formula; symmetry; theory; σ_SH (HSE06) [ħ/e S/cm]; HSE06 intrinsic SHC for a spin current polarized along its flow direction [ħ/e S/cm]
triclinic Ta12C7N; P1, triclinic; HSE06, intrinsic part, bands filled at 300 K; -871; 468